PBE gives NaIr3O4 (Pm-3n) a total spin moment of 1.30 μB per formula unit. r²SCAN predicts that Lu2WO6 (P2/c) has a total spin moment of 0.00 μB per formula unit. r2SCAN+rVV10 gives KMnSb (P4/nmm) a total spin moment of 0.00 μB per formula unit. r²SCAN gives Zr2NbVSb2 (P-4m2) a total spin moment of 0.00 μB per formula unit. LDA gives FeF2 (C2/m) (remark: not the ground state) a total spin moment of 4.00 μB per formula unit. r²SCAN predicts that CaBi3 (Cmcm) has a total spin moment of 0.00 μB per formula unit. TM predicts that Cs2PuCl6 (P-3m1) has a total spin moment of 4.00 μB per formula unit. HSE06 predicts that Ag2F (P-4m2) has a total spin moment of 0.00 μB per formula unit. r²SCAN gives Y4N3F3 (I213) a total spin moment of 0.00 μB per formula unit. r²SCAN gives Na6PdI8 (Fm-3m) a total spin moment of 0.00 μB per formula unit. LDA gives CoRhAg2Cu4 (P4/nmm) (remark: another spin order may be lower) a total spin moment of 1.58 μB per formula unit. r2SCAN+rVV10 predicts that Ba2MnS3 (Pnma) has a total spin moment of 0.00 μB per formula unit.